First-principles data

Zr2Ta2Ru (space group I4/mmm) was studied in r2SCAN meta-GGA, where its interband imaginary permittivity ε″ at 0.5 eV equals 93, its interband imaginary permittivity ε″ at 0.75 eV equals 53, its interband imaginary permittivity ε″ at 1 eV equals 38, its interband imaginary permittivity ε″ at 1.25 eV equals 27, its interband imaginary permittivity ε″ at 1.5 eV equals 24 and its interband imaginary permittivity ε″ at 2 eV equals 23.